Computed values

HSE gives LaCO [C2/m] a volume of the conventional unit cell of 205.8 Å³, a number of atoms in the cell of 12 and a volume per atom of 17.15 Å³.
GGA-PBEsol gives Al2SiSe [I-42d] a volume of the conventional unit cell of 372.7 Å³ and a number of formula units Z of 4.